At the r2SCAN+rVV10 level, NaOs2Br8 (P-1) shows a magnetic moment of 0.0 μB/atom.
At the r2SCAN level, Zr4FeAu (P4/mcc) shows a D(E_F) with spin-orbit interaction of 0.66 per eV per atom.